Task: estimate the Meep, on r2SCAN+rVV10 result for SmPdHg in P-62m.
Answer: wire-grid PER at 248 nm 20.3 dB and wire-grid transmittance T at λ = 248 nm 43 %

Task: estimate the SevenNet-0 (machine-learned potential) result for ilmenite-type zinc metastannate in No. 148.
Answer: lowest optical phonon frequency at Γ (imaginary shown as negative) 101.4 1/cm

Task: estimate the r2SCAN+rVV10 result for AgIn2SbTe2 in No. 119.
Answer: electronic density of states N(EF) with SO coupling 0.007 per eV per atom

Q: What does r2SCAN+U give for CaNiF5 in C2/c?
A: The VB1–VB2 splitting in the spin channel of the VBM is 0.40 eV.

Q: What does r2SCAN with HSE06 band edges give for a N vacancy (VN) in N5Si3Y in No. 19 (site 4a at 0.18 0.7 0.7) (remark: further charges may be stable)?
A: The number of unpaired electrons (q = +3) is 0.00, the number of unpaired electrons (q = +1) is 0.00, the number of unpaired electrons (q = -1) is 0.00, the number of unpaired electrons (q = -2) is 1 and the number of unpaired electrons (q = -3) is 0.00.

Task: estimate the r2SCAN+rVV10 result for In8As7P in F-43m.
Answer: αV/3 at 1000 K 5.7 ×10⁻⁶ K⁻¹ and αV/3 at 1300 K 5.7 ×10⁻⁶ K⁻¹

Q: What does r2SCAN with HSE06 band edges give for an O interstitial (O_i) in O8P2SnSr in No. 15 (in the growth that favours it most)?
A: The formation energy with the Fermi level at midgap is 3.10 eV.

Q: What does HSE give for the (110) surface of Mg2SnGeN4 in Pmn21 (ending in SnN over Mg, from the bulk band edges)?
A: The surface electron affinity (EA) is 2.6 eV.

Task: estimate the r2SCAN+U result for KO7V3 in No. 12.
Answer: conduction-band effective mass along a 4.5 m_0 and electron effective mass along [010] 5.4 m_0

Q: What does r²SCAN give for Ag4CaNi in No. 187?
A: The formation energy per atom is 0.0 eV atom⁻¹.

Task: estimate the r²SCAN result for Ti3Fe2Ni in P4/mmm (remark: metallic, and in good metals electrons carry most of the heat).
Answer: ratio of bulk to shear moduli (K/G) 2.12, longitudinal elastic wave velocity (vl) 6.01 km s⁻¹, shear wave velocity 3.23 km s⁻¹, average speed of sound 3.61 km s⁻¹, Debye temperature (ΘD) 454 K and κph,min 1.2 W/(m K)

Q: What does GGA-PBEsol give for Sc3Pd2Au in P4/mmm (on the lattice of Sc3Pd2Ni)?
A: The theoretical band gap Eg is 0.0 eV.

Task: estimate the r2SCAN+U shifted to the HSE06 gap result for CrInO6Sr3 in No. 167.
Answer: long-wavelength refractive index 1.96, high-frequency dielectric constant ε∞ 3.84, RI at 589 nm 2.00, optical birefringence (λ → ∞) 0.097, double refraction for 589 nm light 0.109 and Abbe no. 33

Q: What does HSE give for Cl6NaRb2Rh in No. 164?
A: The theoretical smallest direct gap is 3.46 eV and the theoretical band gap with SOC is 3.38 eV.

Q: What does r2SCAN+U+rVV10 give for MnF4 in Cmce?
A: The theoretical band gap Eg is 1.5 eV.

Task: estimate the r²SCAN result for AuIn2Ir in No. 225.
Answer: density 14.19 g/cm3, average distance from each atom to its closest neighbor 2.865 Å, a 6.617 Å and average distance from the Au site to its 8 nearest neighbors 2.865 Å